DFT results

At the r2SCAN level, Co2PdPtGe2 (P4mm) shows a field gradient Vzz (Co) of -3.40 ×10²¹ V/m², a field gradient's asymmetry (Co) of 0.62, a quadrupole coupling size (Co) of 34.5 MHz, a highest NQR line (Co) of 7.10 MHz and a field gradient Vzz (Pd) of -4.63 ×10²¹ V/m².
At the r2SCAN level, HfZr3C2N2 (Pmmm) (on the lattice of HfTi3C2N2) shows a mean distance to the nearest neighbour of 2.171 Å and a mean distance from the Zr site to its 6 nearest neighbours of 2.189 Å.
According to HSE06 + SOC, electrons in ScIn3S6 (R3) has a Seebeck coefficient at 900 K (doping 1e+18 per cm³) of -526 μV/K, a Seebeck coefficient at 900 K (doping 1e+19 per cm³) of -335 μV/K, a Seebeck coefficient at 900 K (doping 1e+20 per cm³) of -180 μV/K and a Seebeck coefficient at 900 K (doping 1e+21 per cm³) of -87 μV/K.
At the r2SCAN level, AgGa6Al12 (R-3) shows a mean Bader charge (Ag) of -1.43 e, a mean Bader charge (Ga) of -0.69 e and a mean Bader charge (Al) of 0.47 e.